DFT results

Within r²SCAN, In (P63/mmc) is found to have a unit cell volume of 104.1 Å³, a number of atoms in the cell of 4 and a volume per atom of 26.03 Å³. Sr2YBiSe5 (Pnma) was studied in r²SCAN, where its unit cell volume (36 atoms) equals 1068 Å³. Within HSE, CaSi2B2O8 (Pnma) is found to have a unit cell volume of 548.6 Å³, a number of atoms in the cell of 52 and a volume per atom of 10.55 Å³. Within r²SCAN, ordered Ta0.3Nb0.7 (C2/m) is found to have a unit cell volume of 360.3 Å³, a number of atoms in the cell of 20 and a volume per atom of 18.02 Å³. Within GGA-PBEsol, PtPdNi2Si4 (Pm) is found to have a unit cell volume (8 atoms) of 106.5 Å³. CrCO3 (C2/m) was studied in r2SCAN+U, where its unit cell volume (20 atoms) equals 275.2 Å³ and its volume per atom equals 13.76 Å³. La4SnBiN (Cmcm) was studied in r2SCAN+rVV10, where its unit cell volume equals 845.0 Å³ and its number of atoms in the cell equals 28. Within r²SCAN, Be2GaGeSiN5 (Cmc21) is found to have a unit cell volume (40 atoms) of 371.2 Å³. TiNbMoP3 (R3) was studied in GGA-PBEsol, where its unit cell volume (hexagonal axes) equals 266.6 Å³ and its number of formula units Z equals 3. Ga5AlAsSb5 (Cm) was studied in RPBE, where its unit cell volume equals 730.5 Å³ and its number of atoms in the cell equals 24. Within BLYP, SnF4 (tin(IV) fluoride) (I4/mmm) is found to have a unit cell volume (10 atoms) of 168.5 Å³. Within r²SCAN, Co9Ga8Sb2 (C2/m) is found to have a unit cell volume (38 atoms) of 518.7 Å³. Mg2CdZnSe4 (I-42m) was studied in HSE, where its unit cell volume equals 418.2 Å³ and its number of formula units Z equals 2. Within HSE, α-ThSi2-type lanthanum digermanide (I41/amd) is found to have a unit cell volume of 287.3 Å³ and a number of atoms in the cell of 12. Within r2SCAN+rVV10, Ac2MgNpS6 (P21/c) is found to have a unit cell volume of 498.0 Å³, a number of formula units Z of 2 and a volume per atom of 24.90 Å³. RhCu2 (P-3m1) was studied in r²SCAN, where its unit cell volume equals 37.26 Å³ and its number of formula units Z equals 1. Within B3LYP, La7CeAg8O16 (R-3m) is found to have a unit cell volume (hexagonal axes) of 1920 Å³, a number of formula units Z of 3 and a volume per atom of 20.00 Å³. ordered CdS0.2Te0.8 (R3m) was studied in r²SCAN, where its unit cell volume (hexagonal axes, 30 atoms) equals 995.3 Å³. Within r2SCAN+D3(BJ), GaSbO4 (gallium antimonate) (F-43m) is found to have a unit cell volume (Z = 4) of 592.4 Å³. BeTe (P42/mnm) was studied in HSE, where its unit cell volume equals 187.6 Å³ and its number of formula units Z equals 4. Zn2SbFe3O8 (R-3m) was studied in GGA-PBEsol, where its unit cell volume (hexagonal axes, 42 atoms) equals 466.3 Å³ and its volume per atom equals 11.10 Å³. Within r²SCAN, In6PN4Sb (P3m1) is found to have a unit cell volume of 239.4 Å³ and a number of atoms in the cell of 12. Within r²SCAN, RuPt2Sn4 (R-3m) is found to have a unit cell volume (hexagonal axes) of 439.1 Å³ and a number of atoms in the cell of 21. Within r²SCAN, V2Be3Si (Cmcm) is found to have a unit cell volume of 243.8 Å³, a number of atoms in the cell of 24 and a volume per atom of 10.16 Å³. Within r²SCAN, Ba3IrSi3N3 (P63/m) is found to have a unit cell volume of 560.8 Å³, a number of formula units Z of 2 and a volume per atom of 28.04 Å³. Within PBE+D3(BJ), AlB2N3 (P3m1) is found to have a unit cell volume (12 atoms) of 122.5 Å³. Th2CH2 (P-3m1) was studied in r²SCAN, where its unit cell volume (Z = 1) equals 79.55 Å³. NaNbO2F2 (P21/c) was studied in r²SCAN, where its unit cell volume equals 318.0 Å³, its number of atoms in the cell equals 24 and its volume per atom equals 13.25 Å³. Within PET-MAD-S 1.6 (machine-learned potential), Cs2PtF4Cl2 (I4/mmm) is found to have a unit cell volume (Z = 2) of 411.6 Å³ and a volume per atom of 22.87 Å³. C20H14F4O4 (P-1) was studied in HSE06+D3(BJ), where its unit cell volume (Z = 1) equals 431.2 Å³. Within BEEF-vdW, ordered Sr0.5Ca0.5HgSn (P3m1) is found to have a unit cell volume (6 atoms) of 177.6 Å³. Within r²SCAN, Zr2Nb3Cr (R-3m) is found to have a unit cell volume (hexagonal axes, 18 atoms) of 339.5 Å³.